First-principles data

With r2SCAN meta-GGA, we obtain for Pm2YSi2 (space group P4/mbm) an atomic volume of 25.2 Å³ per atom.
Calculations on Cd2SSe2TeZn2 (space group Amm2) with PET-OMat-S (machine-learned potential) yield an atomic volume of 27.2 Å³ per atom.